HSE06 hybrid DFT gives CsScPb in P4/nmm, #129 a theoretical minimum vertical gap between the valence and conduction bands of 1.23 eV.
r2SCAN meta-GGA predicts that AlVBPO8 in P2, #3 has a theoretical minimum vertical gap between the valence and conduction bands of 3.66 eV.
HSE06 hybrid DFT gives CuBe2InTe4 in I-42m, #121 a theoretical minimum vertical gap between the valence and conduction bands of 2.05 eV.
r2SCAN+rVV10 predicts that Li4CdP2 in P3m1, #156 has a theoretical minimum vertical gap between the valence and conduction bands of 1.23 eV.
HSE06 hybrid DFT predicts that NaPbSb in P63mc, #186 has a theoretical minimum vertical gap between the valence and conduction bands of 1.05 eV.
HSE06 hybrid DFT gives CdAlSbTe in R3m a theoretical minimum vertical gap between the valence and conduction bands of 1.78 eV.
HSE06 hybrid DFT predicts that RbBaAlF6 in F-43m has a theoretical minimum vertical gap between the valence and conduction bands of 10.10 eV.
HSE06 hybrid DFT gives NaPF6 in P-31c, #163 a theoretical minimum vertical gap between the valence and conduction bands of 10.18 eV.
HSE06 hybrid DFT gives Na2Te in Fm-3m a theoretical minimum vertical gap between the valence and conduction bands of 2.88 eV.
r2SCAN meta-GGA gives Co5Fe4Ge3O16 in C2, #5 a theoretical minimum vertical gap between the valence and conduction bands of 0.42 eV.
HSE06 hybrid DFT gives CsInO in C2/m a theoretical minimum vertical gap between the valence and conduction bands of 1.81 eV.
r2SCANh gives CaHfO3 in Cmcm, #63 a theoretical minimum vertical gap between the valence and conduction bands of 4.68 eV, a density of 7.15 g/cm3 and a signed distance to the hull of all other phases (positive above) of 67 meV per atom.